Formula  Symmetry  Method  Remark  Total spin moment per formula unit [μB]
TmCo₂Si₂  I4/mmm, no. 139  r2SCAN  4f moments left out  0.00
Lu₂CdTiO₆  R3, no. 146  r2SCAN  -  0.00
Sr₇Sn₁₀As₁₂  C2/m, no. 12  r²SCAN+rVV10  -  0.00
K₄FeCrO₈  P2₁/m, no. 11  r²SCAN+U  the magnetic order is undecided  0.00